Simulation summary

[GGA-PBE] GeSi5N8 [R-3m]: unit cell volume (hexagonal axes, 42 atoms) = 369.4 Å³, volume per atom = 8.795 Å³
[GGA-PBEsol] Pb4BaSe5 [No. 71]: unit cell volume (Z = 2) = 594.8 Å³, volume per atom = 29.74 Å³
[r2SCAN+rVV10] MnYBr [No. 164]: unit cell volume = 150.3 Å³, number of atoms in the cell = 6, volume per atom = 25.05 Å³
[SCAN+rVV10] Sc5AgSe8 [F-43m]: unit cell volume = 1403 Å³, number of atoms in the cell = 56
[TPSS] wurtzite InN [P63mc]: unit cell volume = 63.99 Å³, number of atoms in the cell = 4, volume per atom = 16.00 Å³
[WC] PdBaS2 [No. 63]: unit cell volume = 401.1 Å³, number of formula units Z = 4, volume per atom = 25.07 Å³
[r2SCAN meta-GGA] ReAuO4 [No. 15]: unit cell volume (Z = 4) = 448.8 Å³
[MACE-MPA-0 (machine-learned potential)] InZnAgTe3 [No. 8]: unit cell volume = 398.3 Å³, number of formula units Z = 2
[r2SCAN+rVV10] Nb3SeS3 [No. 11]: unit cell volume = 276.1 Å³, number of atoms in the cell = 14
[r2SCAN+U] Y2HgMn4Te4O24 [P1]: unit cell volume = 435.8 Å³, number of atoms in the cell = 35
[GGA-PBEsol] ordered In0.4Ga0.6P [No. 160]: unit cell volume (hexagonal axes, 30 atoms) = 665.4 Å³
[r2SCAN meta-GGA] AuBaSi [No. 51]: unit cell volume (6 atoms) = 163.0 Å³, volume per atom = 27.16 Å³